We ran r2SCAN+rVV10 on R$\bar{3}$m B(10$\bar{1}$1) covered by Cmcm Ca$_{3}$VN$_{3}$(010) and found that its shortest film–substrate distance is 1.54 Å and its potential step due to the interface dipole is -3.30 eV.